DFT results

SnBeK<sub>2</sub>Se<sub>4</sub> (I-4); r2SCAN+rVV10 shifted to the HSE06 gap; theoretical energy difference ΔE (absorption onset minus band gap): 0.09 eV; direct optical absorption onset E<sub>onset</sub> at 10 μm⁻¹: 3.27 eV; 589 nm absorption coefficient due to k-conserving transitions: 0.00 per μm; theoretical maximum power conversion efficiency of a 0.5 μm thick solar cell from direct absorption: 8.1 %